Computed values

According to r2SCAN meta-GGA, cubic Rh2As (space group Fm-3m, cubic) has an rms electron velocity at the Fermi level of 8.32 10⁵ m/s, a plasma frequency along the a axis of 6.34 eV, a plasma frequency along the b axis of 6.34 eV and a c-axis plasma energy ħω_p of 6.34 eV.